First-principles data

Ca2LaLuCu2Se6 [Pm]; revPBE0; calculated smallest direct gap: 2.165 eV
Rb3PrSm2Se6 [C2/m, no. 12]; r2SCAN+rVV10; hole mass (along a): 0.56 m_e; hole mass (along b): 0.56 m_e; hole mass (normal to the ab plane): 3.1 m_e
Ba2RhTeO6 [R-3m, no. 166], conduction electrons; HSE06 + SOC; Seebeck coefficient at 600 K (doping 1e+18 per cm³): -739 μV/K; Seebeck coefficient at 600 K (doping 1e+19 per cm³): -541 μV/K; Seebeck coefficient at 600 K (doping 1e+20 per cm³): -343 μV/K; Seebeck coefficient at 600 K (doping 1e+21 per cm³): -147 μV/K
Ge3O3N2 [Pbam, no. 55]; r²SCAN; shear modulus: 95 GPa; Young's modulus: 244 GPa